Calculated properties

According to r2SCAN+rVV10, Tl2AuCl4 (P4/mmm) has an Au spin moment magnitude (with SOC) of 0.41 Bohr magnetons.
According to r2SCAN meta-GGA, K2Cu2NpS4 (No. 12) has a Np spin moment magnitude (with SOC) of 2.83 Bohr magnetons and a total ms (with SOC) of 2.87 μB per formula unit.